Calculated properties

## Zr2Co2Si (space group Cmmm)
DFT-r2SCAN results
shortest Co–Si distance: 2.28 Å
shortest Zr–Co distance: 2.63 Å

## CuKBr2F (space group P21/m)
r2SCAN+rVV10 results
shortest Cu–F distance: 1.85 Å
shortest Cu–Br distance: 2.35 Å
shortest K–F distance: 2.55 Å

## CaMgGe2O6 (space group C2/c)
DFT-r2SCAN results
shortest Ge–O distance: 1.71 Å
shortest Mg–O distance: 2.06 Å
shortest Ca–O distance: 2.36 Å

## Nb3P (space group I-4)
DFT-r2SCAN results
shortest Nb–P distance: 2.55 Å

## In2TiHf3C2 (space group P3m1)
DFT-r2SCAN results
shortest Ti–C distance: 2.17 Å
shortest Hf–C distance: 2.25 Å
shortest Ti–In distance: 3.03 Å
shortest Hf–In distance: 3.13 Å

## NaTiGeP3O12 (space group R-3)
DFT-r2SCAN results
shortest P–O distance: 1.52 Å
shortest Ge–O distance: 1.86 Å
shortest Ti–O distance: 1.90 Å
shortest Na–O distance: 2.42 Å

## Hg3S2F2 (space group I213)
DFT-r2SCAN results
shortest Hg–S distance: 2.40 Å
shortest Hg–F distance: 2.59 Å

## CrZnTlCl6 (space group P312)
r2SCAN+U+rVV10 results
shortest Cr–Cl distance: 2.36 Å
shortest Zn–Cl distance: 2.45 Å
shortest Tl–Cl distance: 3.14 Å